First-principles data

r²SCAN run on tetragonal TaNb4Sb4 [I4/m, no. 87] finished: Ta 5d PDOS at E_F (states/eV/Ta atom) = 0.35, Nb 4d PDOS at E_F (states/eV/Nb atom) = 0.71, Sb 5s PDOS at E_F (states/eV/Sb atom) = 0.014, Sb 5p PDOS at E_F (states/eV/Sb atom) = 0.11
r²SCAN+rVV10 run on monoclinic LiLa2Te4 [P21/m, no. 11] finished: La 5d PDOS at E_F (states/eV/La atom) = 0.11, La 4f PDOS at E_F (states/eV/La atom) = 0.038, Te 5s PDOS at E_F (states/eV/Te atom) = 0.004, Te 5p PDOS at E_F (states/eV/Te atom) = 0.089
r²SCAN run on Sc4PdInAl2 [R-3m] finished: Sc 3d PDOS at E_F (states/eV/Sc atom) = 0.66, Pd 4d PDOS at E_F (states/eV/Pd atom) = 0.36, In 5s PDOS at E_F (states/eV/In atom) = 0.017, In 5p PDOS at E_F (states/eV/In atom) = 0.21, Al 3p PDOS at E_F (states/eV/Al atom) = 0.20
r²SCAN run on rhombohedral U3Pt4 [R-3, no. 148] finished: U 6d PDOS at E_F (states/eV/U atom) = 0.64, U 5f PDOS at E_F (states/eV/U atom) = 1.89, Pt 5d PDOS at E_F (states/eV/Pt atom) = 0.23
r²SCAN run on CaPd3P2 [C2/m] finished: Ca 3d PDOS at E_F (states/eV/Ca atom) = 0.18, Pd 4d PDOS at E_F (states/eV/Pd atom) = 0.32, P 3p PDOS at E_F (states/eV/P atom) = 0.45
r²SCAN run on tetragonal Co2WGa [P4/mmm, no. 123] finished: Co 3d PDOS at E_F (states/eV/Co atom) = 0.33, W 5d PDOS at E_F (states/eV/W atom) = 0.43, Ga 4s PDOS at E_F (states/eV/Ga atom) = 0.014, Ga 4p PDOS at E_F (states/eV/Ga atom) = 0.069
r²SCAN run on orthorhombic CoIr [Pmmn, no. 59] finished: Co 3d PDOS at E_F (states/eV/Co atom) = 0.79, Ir 5d PDOS at E_F (states/eV/Ir atom) = 0.68
r²SCAN run on tetragonal YRhGa3Ge [I4mm, no. 107] finished: Y 4d PDOS at E_F (states/eV/Y atom) = 0.34, Rh 4d PDOS at E_F (states/eV/Rh atom) = 0.26, Ga 4s PDOS at E_F (states/eV/Ga atom) = 0.047, Ga 4p PDOS at E_F (states/eV/Ga atom) = 0.16, Ge 4s PDOS at E_F (states/eV/Ge atom) = 0.029, Ge 4p PDOS at E_F (states/eV/Ge atom) = 0.20